Simulation summary

Within PET-OMat-S (machine-learned potential), Na3Cd (Fm-3m) is found to have a unit cell volume (16 atoms) of 490.2 Å³ and a volume per atom of 30.64 Å³.
Within PBEsol, Mg2Bi2S4BrCl (Cm) is found to have a unit cell volume (20 atoms) of 454.7 Å³.
Within r²SCAN, Ag (Fm-3m) is found to have a unit cell volume of 69.47 Å³, a number of atoms in the cell of 4 and a volume per atom of 17.37 Å³.
Within r²SCAN, K2AgP (Cmcm) is found to have a unit cell volume of 449.3 Å³ and a number of atoms in the cell of 16.
Within r²SCAN, LaHfCu (P4/nmm) is found to have a unit cell volume (6 atoms) of 138.3 Å³ and a volume per atom of 23.05 Å³.
Within HSEsol, tetragonal BaCN2 is found to have a unit cell volume of 252.0 Å³ and a number of formula units Z of 4.
Within r²SCAN+rVV10, Ca16Bi12Sc15NbS20 (R3m) is found to have a unit cell volume (hexagonal axes) of 4508 Å³, a number of formula units Z of 3 and a volume per atom of 23.48 Å³.
Within r²SCAN, Ti6Cu4InPb5 (Amm2) is found to have a unit cell volume (Z = 2) of 592.6 Å³.
AgCuAl2Se2Te2 (C2) was studied in PET-OMat-S+D3(BJ) (machine-learned potential), where its unit cell volume equals 407.6 Å³ and its number of atoms in the cell equals 16.
Within r²SCAN, NaTl4Br3I2 (C2/m) is found to have a unit cell volume (Z = 2) of 761.3 Å³.
Within r²SCAN, Cu2AlBS4 (I-4) is found to have a unit cell volume (Z = 2) of 258.4 Å³.
Within r²SCAN, Ge2HfTiO6 (R3m) is found to have a unit cell volume (hexagonal axes, 30 atoms) of 393.5 Å³ and a volume per atom of 13.12 Å³.
Within r²SCAN, BaAgAu (P-6m2) is found to have a unit cell volume of 86.79 Å³ and a number of atoms in the cell of 3.
PbSn2S2Se (Cmc21) was studied in PBEsol, where its unit cell volume (Z = 4) equals 621.6 Å³.
Within r²SCAN, V4Si3Ge (R3) is found to have a unit cell volume (hexagonal axes) of 320.5 Å³, a number of formula units Z of 3 and a volume per atom of 13.35 Å³.
Tl2MgPdF6 (I4/m) was studied in r²SCAN+rVV10, where its unit cell volume (20 atoms) equals 302.6 Å³.